Computed values

Compound & Space group & Theory & Result \\
\hline
CaMgNiGa2 & P4/mmm & PET-OMat-S (machine-learned potential) & conventional cell volume (Z = 1) 101.9 Å³ \\
yttrium cadmium molybdenum oxide Y4CdMo3O16 & #13 & r2SCAN & conventional cell volume 610.1 Å³; number of formula units Z 2; volume per atom 12.71 Å³ \\
Rb2PdS3 & P21/m & optB86b-vdW & conventional cell volume 330.0 Å³; number of formula units Z 2 \\
CsBiS2 & R-3m & r2SCAN+rVV10 & conventional cell volume (hexagonal axes) 360.8 Å³; number of atoms in the cell 12 \\
La-Ru-Mn compound La4RuMn3 & #25 & PBEsol & conventional cell volume 182.7 Å³; number of atoms in the cell 8 \\
SrGaSiH & #156 & PBE & conventional cell volume (Z = 1) 75.96 Å³ \\
Sr2SiS4 & #227 & r2SCAN & conventional cell volume 1413 Å³; number of formula units Z 8; volume per atom 25.24 Å³ \\
white tin (Sn) & - & PBEsol & conventional cell volume (4 atoms) 107.5 Å³; volume per atom 26.88 Å³ \\